DFT results

Formula & Symmetry & Theory & Remark & Result \\
\hline
Fe$_{2}$CuGa & P4/mmm & r2SCAN meta-GGA & - & cell volume V (4 atoms) 48.84 Å³ \\
RuPdSi$_{2}$ & Pmn2$_{1}$ & r2SCAN meta-GGA & - & unit-cell volume (Z = 2) 111.8 Å³; volume per atom 13.97 Å³ \\
BaSrPt2Ga2Sn4 & Amm2 & r2SCAN meta-GGA & - & unit cell volume 494.3 Å³; number of formula units Z 2; volume per atom 24.71 Å³ \\
Ti3Se & I-4 & GGA-PBEsol & - & unit cell volume (32 atoms) 504.6 Å³; volume per atom 15.77 Å³ \\
Ge3C & Imm2 & r2SCAN meta-GGA & - & cell volume (Z = 4) 275.6 Å³ \\
Bi$_{2}$Sb$_{2}$Te$_{3}$ & R$\bar{3}$m & r2SCAN+rVV10 & - & volume of the unit cell (hexagonal axes) 701.2 Å³; number of atoms in the cell 21 \\
CeIn$_{3}$ & Pm$\bar{3}$m & RPBE & - & unit cell volume (Z = 1) 109.0 Å³ \\
La2Fe2Ge2N & C2/m & r2SCAN meta-GGA & - & unit-cell volume 265.7 Å³; number of atoms in the cell 14; volume per atom 18.98 Å³ \\
triuranium octoxide & P$\bar{3}$1m & CHGNet 0.3.0 (machine-learned potential) & - & unit cell volume (Z = 1) 151.4 Å³ \\
Fe$_{3}$CdAlB$_{3}$ & Pmmn & r2SCAN meta-GGA & - & unit cell volume (32 atoms) 326.4 Å³ \\
CrFe3 & P4/mmm & BLYP & doubtful & volume of the unit cell (Z = 1) 48.12 Å³ \\
IrGe2 & Pnnm & r2SCAN+rVV10 & - & conventional cell volume (Z = 2) 101.8 Å³ \\
TaNbO$_{5}$ & Pmm2 & PET-MAD-S 1.6+D3(BJ) (machine-learned potential) & - & volume of the conventional unit cell (14 atoms) 193.3 Å³; volume per atom 13.81 Å³ \\
Fe$_{5}$Pt$_{3}$Ni$_{2}$ & P4/mmm & GGA-PBEsol & - & unit-cell volume 124.3 Å³; number of formula units Z 1 \\
Mn$_{19}$Fe$_{4}$C$_{6}$ & Imm2 & GGA-PBE & - & unit cell volume 562.6 Å³; number of formula units Z 2 \\
Sc$_{3}$AlN$_{4}$ & Cmmm & GGA-PBEsol & - & volume of the unit cell 168.5 Å³; number of atoms in the cell 16 \\
RuNi$_{3}$Si$_{4}$ & R3 & r2SCAN meta-GGA & - & volume of the unit cell (hexagonal axes, 24 atoms) 277.3 Å³ \\
TaScLi2Se4 & #10 & GGA-PBE & - & volume of the unit cell 156.0 Å³; number of formula units Z 1 \\
Ge$_{5}$SnN$_{8}$ & R$\bar{3}$m & r2SCAN meta-GGA & - & volume of the conventional unit cell (hexagonal axes) 439.2 Å³; number of formula units Z 3; volume per atom 10.46 Å³ \\
vanadium(III) fluoride & R$\bar{3}$c & r2SCAN+rVV10 & - & cell volume V (hexagonal axes) 287.3 Å³; number of atoms in the cell 24; volume per atom 11.97 Å³ \\
CuInSe2 & Pna21 & r2SCAN+rVV10 & - & volume of the conventional unit cell 387.4 Å³; number of formula units Z 4 \\
Rb2CoPdF6 & Fm-3m & r2SCAN+U & - & conventional cell volume (Z = 4) 604.8 Å³ \\
NaAgO & P4/mmm & GGA-PBE & - & unit cell volume 48.79 Å³; number of formula units Z 1 \\
YPd$_{5}$Si & P4/mmm & OFR2 & - & volume of the unit cell 112.4 Å³; number of atoms in the cell 7 \\
BaSrZrTiO$_{6}$ & F$\bar{4}$3m & PBEsol+U & - & unit cell volume (40 atoms) 534.5 Å³ \\
MoPdGe & P4/nmm & r2SCAN meta-GGA & - & cell volume V 95.29 Å³; number of atoms in the cell 6 \\
BaHgCu2P2 & P-3m1 & OFR2 & - & unit cell volume 115.8 Å³; number of atoms in the cell 6; volume per atom 19.30 Å³ \\
SrCaPd$_{2}$P$_{2}$ & P$\bar{3}$m1 & r2SCAN meta-GGA & - & cell volume V 125.7 Å³; number of formula units Z 1 \\
Sc$_{2}$NiRh & Fm$\bar{3}$m & GGA-PBE & - & volume of the unit cell 263.4 Å³; number of atoms in the cell 16; volume per atom 16.46 Å³ \\
B11 ZrAg & - & rVV10 & - & unit cell volume (Z = 2) 82.46 Å³; volume per atom 20.61 Å³ \\
RhSbS & P213 & r2SCAN meta-GGA & - & volume of the conventional unit cell (12 atoms) 223.7 Å³ \\
yttrium amide & R$\bar{3}$ & r2SCAN+D3 & - & cell volume (hexagonal axes, Z = 6) 622.8 Å³ \\